First-principles data

Compound & Symmetry & Theory & Result \\
\hline
YLaO$_{3}$ & Cm & DFT-HSE06 & cell volume (30 atoms) 458.1 Å³ \\
tetragonal spinel Mn$_{3}$O$_{4}$ & - & DFT-HSE06 & cell volume 314.4 Å³; number of formula units Z 4 \\
CoSi$_{2}$ & P4/mmm & WC & cell volume (3 atoms) 37.24 Å³ \\
NbO(PO4) & P4/n & DFT-r2SCAN & cell volume 169.1 Å³; number of formula units Z 2 \\